First-principles data

At the rVV10 level, C10H22 (decane) (P-1) (under 1 GPa) shows a calculated energy band gap of 6.55 eV.

At the DFT-r2SCAN level, Pd2Cu7 (P-31m) shows an average volume per atom of 12.3 Å^3/atom.

At the r2SCAN+rVV10 level, a (10-10)-oriented Eu4OBr6 surface (P6_3mc) (Br-terminated, with 2 Br beneath) shows an onset of empty surface states below the bulk CB edge of 0.12 eV and a mean of the two principal surface stresses (tension positive) of 0.3 N/m.

According to DFT-r2SCAN, Sc8IrIn3 (P6_3mc) has a DOS at EF of 0.21 per eV per atom.

At the DFT-r2SCAN level, TiReSi (P-62m) shows a worst-axis resistivity scaling figure of merit ρ0 × λ of 60.7 ×10⁻¹⁶ Ω m².

According to DFT-HSE06, the point defect V_{Al} in beta-Ca3Al2N4 has a (3+/2+) thermodynamic transition level above the valence band edge of 0.70 eV, a (3+/2+) thermodynamic transition level below the conduction band edge of 3.04 eV, a (0/2-) thermodynamic transition level above the valence band edge of 1.12 eV, a (0/2-) thermodynamic transition level below the conduction band edge of 2.62 eV, a (2-/3-) thermodynamic transition level above the valence band edge of 1.33 eV and a (2-/3-) thermodynamic transition level below the conduction band edge of 2.42 eV.

According to r2SCAN+U, Cu2HfO3 (P6_3/mcm) has an ω_max(Γ) without LO-TO splitting of 770 cm⁻¹.

At the DFT-r2SCAN level, CaSnGe (P3m1) shows an absorption cross section per unit volume of a small sphere in water from 400 to 700 nm of 7.3 μm²/μm³ and an absorption cross section per unit volume of a small sphere in water from 700 to 1350 nm of 2.1 μm²/μm³.

According to r2SCAN with HSE06 band edges, the point defect Al_{Zn} in Zn3Se2S (Cc) (4a site (0.0, 0.24, 0.51), most favorable growth conditions for the defect) has a defect formation energy E^f for a mid-gap Fermi level of -0.14 eV.

At the r2SCAN + SOC level, n-type carriers in Ba3Ge2N2 (P2_1/m) (remark: The undoped crystal's own electrons and holes change the coefficient by 10 μV/K or more up to 10²¹ per cm³ at 300 K, up to 10²¹ at 600 K and up to 10²¹ at 900 K, and the second set's often at heavier doping and lower temperature too. Those values hang on the overlap, and on giving electrons and holes the same relaxation time. r2SCAN can close a real gap. HSE06 gives these bands no gap) shows a S at carrier concentration 1e+18 cm⁻³ and T = 900 K of -22 μV K⁻¹, a S at carrier concentration 1e+19 cm⁻³ and T = 900 K of -21 μV K⁻¹, a S at carrier concentration 1e+20 cm⁻³ and T = 900 K of -21 μV K⁻¹ and a S at carrier concentration 1e+21 cm⁻³ and T = 900 K of -13 μV K⁻¹.

According to r2SCAN + SOC, SrIr2B2 (Fddd) (remark: The undoped crystal's own electrons and holes change the coefficient by 10 μV/K or more up to 10²¹ per cm³ at 300 K, up to 10²¹ at 600 K and up to 10²¹ at 900 K, and the second set's often at heavier doping and lower temperature too. Those values hang on the overlap, and on giving electrons and holes the same relaxation time. r2SCAN can close a real gap. HSE06 gives these bands no gap) has an intrinsic Saa(300 K) of -11 μV K⁻¹, an intrinsic Saa(600 K) of -22 μV K⁻¹, an intrinsic Saa(900 K) of -36 μV K⁻¹, an undoped thermopower at room temperature with ∇T along b of 19 μV K⁻¹, an undoped thermopower at 600 K with ∇T along b of 36 μV K⁻¹ and an undoped thermopower at 900 K with ∇T along b of 45 μV K⁻¹.

According to MS-B86bl, V2Co (I4/mcm) has a calculated energy band gap of 0.00 eV.